Calculated properties

When CsCuZrSeS₂ (#63) is calculated with r2SCAN+rVV10, the zz component of the Cs electric-field-gradient tensor in its principal axis system is -8.50 ×10²¹ V/m², the η_Q(Cs) is 0.87, the Cs NQCC (absolute value) is 0.705 MHz, the highest Cs NQR frequency is 0.139 MHz, the zz component of the Cu electric-field-gradient tensor in its principal axis system is 0.41 ×10²¹ V/m² and the η_Q(Cu) is 0.86.

We ran r2SCAN+rVV10 on RbIn₂UBr₈ (#10) and found that its zz component of the Rb electric-field-gradient tensor in its principal axis system is 2.41 ×10²¹ V/m², its Rb NQCC (absolute value) is 7.78 MHz, its highest Rb NQR frequency is 3.95 MHz, its zz component of the In electric-field-gradient tensor in its principal axis system is -4.98 ×10²¹ V/m² and its η_Q(In) is 0.50.

We ran r2SCAN+rVV10 on LiAg₂IrF₈ (#10) and found that its zz component of the Li electric-field-gradient tensor in its principal axis system is -0.34 ×10²¹ V/m², its η_Q(Li) is 0.13, its Li NQCC (absolute value) is 0.328 MHz, its highest Li NQR frequency is 0.165 MHz and its η_Q(Ag) is 0.90.

We ran r2SCAN+rVV10 on La6NiBi2 (P-62m) and found that its zz component of the Ni electric-field-gradient tensor in its principal axis system is 6.43 ×10²¹ V/m², its η_Q(Ni) is 0.16, its Ni NQCC (absolute value) is 25.2 MHz, its highest Ni NQR frequency is 12.7 MHz, its zz component of the Bi electric-field-gradient tensor in its principal axis system is -4.43 ×10²¹ V/m² and its η_Q(Bi) is 0.80.

We ran DFT-r2SCAN on Zr₂CrNiIr₂Al₂ (#115) and found that its zz component of the Al electric-field-gradient tensor in its principal axis system is -0.68 ×10²¹ V/m², its η_Q(Al) is 0.58, its Al NQCC (absolute value) is 2.42 MHz and its highest Al NQR frequency is 0.686 MHz.

We ran r2SCAN+rVV10 on KTl2Br4 (P2/m) and found that its zz component of the K electric-field-gradient tensor in its principal axis system is -0.87 ×10²¹ V/m², its η_Q(K) is 0.16, its K NQCC (absolute value) is 1.28 MHz and its highest K NQR frequency is 0.641 MHz.

When La₅SnTe₄ (#87) is calculated with r2SCAN+rVV10, the zz component of the Sn electric-field-gradient tensor in its principal axis system is 3.55 ×10²¹ V/m², the η_Q(Sn) is 0.00, the zz component of the Te electric-field-gradient tensor in its principal axis system is 1.93 ×10²¹ V/m² and the η_Q(Te) is 0.11.

We ran DFT-r2SCAN on MnNiRhSn (#119) and found that its zz component of the Mn electric-field-gradient tensor in its principal axis system is -0.72 ×10²¹ V/m², its η_Q(Mn) is 0.00, its Mn NQCC (absolute value) is 5.72 MHz, its highest Mn NQR frequency is 1.72 MHz, its zz component of the Ni electric-field-gradient tensor in its principal axis system is -2.05 ×10²¹ V/m² and its η_Q(Ni) is 0.00.

We ran DFT-r2SCAN on orthorhombic LaBO₃ and found that its zz component of the La electric-field-gradient tensor in its principal axis system is -5.44 ×10²¹ V/m², its η_Q(La) is 0.56, its La NQCC (absolute value) is 27.1 MHz, its highest La NQR frequency is 5.61 MHz, its zz component of the B electric-field-gradient tensor in its principal axis system is 2.70 ×10²¹ V/m² and its η_Q(B) is 0.04.

When RbU(PO4)2 (P-3m1) is calculated with r2SCAN+U, the zz component of the Rb electric-field-gradient tensor in its principal axis system is 3.77 ×10²¹ V/m², the η_Q(Rb) is 0.00, the Rb NQCC (absolute value) is 12.2 MHz, the highest Rb NQR frequency is 6.08 MHz, the zz component of the P electric-field-gradient tensor in its principal axis system is -5.47 ×10²¹ V/m² and the η_Q(P) is 0.00.

We ran DFT-r2SCAN on L12 AgAu₃ and found that its zz component of the Ag electric-field-gradient tensor in its principal axis system is 0.00 ×10²¹ V/m².

We ran DFT-r2SCAN on YSc₂Ag (#71) and found that its zz component of the Y electric-field-gradient tensor in its principal axis system is 4.52 ×10²¹ V/m², its η_Q(Y) is 0.01, its zz component of the Sc electric-field-gradient tensor in its principal axis system is 3.06 ×10²¹ V/m², its η_Q(Sc) is 0.26, its Sc NQCC (absolute value) is 16.3 MHz and its highest Sc NQR frequency is 3.46 MHz.

When Co₂Fe₃Cr(PO₄)₆ (#146) is calculated with r2SCAN+U, the zz component of the Cr electric-field-gradient tensor in its principal axis system is -6.23 ×10²¹ V/m², the η_Q(Cr) is 0.09, the Cr NQCC (absolute value) is 22.6 MHz and the highest Cr NQR frequency is 11.3 MHz.

We ran DFT-r2SCAN on Ni₁₂Ge₃Sb (#123) and found that its zz component of the Sb electric-field-gradient tensor in its principal axis system is 3.51 ×10²¹ V/m², its η_Q(Sb) is 0.00, its Sb NQCC (absolute value) is 46.1 MHz and its highest Sb NQR frequency is 13.8 MHz.

We ran r2SCAN+rVV10 on K₂Zn₂BiAs (#187) and found that its zz component of the K electric-field-gradient tensor in its principal axis system is -0.68 ×10²¹ V/m², its η_Q(K) is 0.00, its K NQCC (absolute value) is 0.992 MHz, its highest K NQR frequency is 0.496 MHz, its zz component of the Bi electric-field-gradient tensor in its principal axis system is -11.1 ×10²¹ V/m² and its η_Q(Bi) is 0.00.

We ran DFT-r2SCAN on BaAu₂GeS₄ (#20) and found that its zz component of the Ba electric-field-gradient tensor in its principal axis system is 7.05 ×10²¹ V/m², its η_Q(Ba) is 0.21, its Ba NQCC (absolute value) is 40.2 MHz, its highest Ba NQR frequency is 20.2 MHz and its zz component of the Ge electric-field-gradient tensor in its principal axis system is 1.02 ×10²¹ V/m².

When beta-CuI (#164) is calculated with r2SCAN+rVV10, the zz component of the Cu electric-field-gradient tensor in its principal axis system is 0.098 ×10²¹ V/m², the η_Q(Cu) is 0.00, the Cu NQCC (absolute value) is 0.520 MHz, the highest Cu NQR frequency is 0.260 MHz, the zz component of the I electric-field-gradient tensor in its principal axis system is 19.3 ×10²¹ V/m² and the η_Q(I) is 0.00.

We ran DFT-r2SCAN on τ-boride Ni₂₀AlB₁₄ and found that its zz component of the Al electric-field-gradient tensor in its principal axis system is 0.00 ×10²¹ V/m².

When MnFe₃ (#139) is calculated with DFT-r2SCAN, the zz component of the Mn electric-field-gradient tensor in its principal axis system is -0.52 ×10²¹ V/m², the η_Q(Mn) is 0.00, the Mn NQCC (absolute value) is 4.12 MHz and the highest Mn NQR frequency is 1.24 MHz.

When NaVSi₂O₆ pyroxene is calculated with r2SCAN+U, the zz component of the Na electric-field-gradient tensor in its principal axis system is 1.29 ×10²¹ V/m², the η_Q(Na) is 0.11, the Na NQCC (absolute value) is 3.24 MHz, the highest Na NQR frequency is 1.62 MHz, the zz component of the V electric-field-gradient tensor in its principal axis system is -8.26 ×10²¹ V/m² and the η_Q(V) is 0.01.

When Ta2SiC (P63/mmc) is calculated with DFT-r2SCAN, the zz component of the Ta electric-field-gradient tensor in its principal axis system is 0.21 ×10²¹ V/m², the η_Q(Ta) is 0.00, the Ta NQCC (absolute value) is 16.2 MHz, the highest Ta NQR frequency is 3.47 MHz, the zz component of the Si electric-field-gradient tensor in its principal axis system is -4.41 ×10²¹ V/m² and the η_Q(Si) is 0.00.

We ran DFT-r2SCAN on HfTiW (Imma) and found that its zz component of the Hf electric-field-gradient tensor in its principal axis system is 8.68 ×10²¹ V/m², its η_Q(Hf) is 0.60, its Hf NQCC (absolute value) is 707 MHz, its highest Hf NQR frequency is 146 MHz, its zz component of the Ti electric-field-gradient tensor in its principal axis system is 2.29 ×10²¹ V/m² and its η_Q(Ti) is 1.

We ran DFT-r2SCAN on Zr2CoRu5B2 (P4/mbm) and found that its zz component of the Zr electric-field-gradient tensor in its principal axis system is 4.89 ×10²¹ V/m², its η_Q(Zr) is 0.89, its Zr NQCC (absolute value) is 20.8 MHz, its highest Zr NQR frequency is 5.61 MHz, its zz component of the Co electric-field-gradient tensor in its principal axis system is 2.08 ×10²¹ V/m² and its η_Q(Co) is 0.00.

When Cd2Sn2Sb3P (C2) is calculated with r2SCAN+rVV10, the zz component of the Cd electric-field-gradient tensor in its principal axis system is -4.72 ×10²¹ V/m², the η_Q(Cd) is 0.52, the zz component of the Sn electric-field-gradient tensor in its principal axis system is -2.17 ×10²¹ V/m², the η_Q(Sn) is 0.62, the zz component of the P electric-field-gradient tensor in its principal axis system is -5.67 ×10²¹ V/m² and the η_Q(P) is 0.82.